Simulation summary

When HfNZr2 (Immm, orthorhombic) ((001) plane strained biaxially by -1.5%) is calculated with r2SCAN, the maximum distance from Zr to its first-shell neighbors is 2.265 Å and the strain perpendicular to the (001) plane is 0.960 %.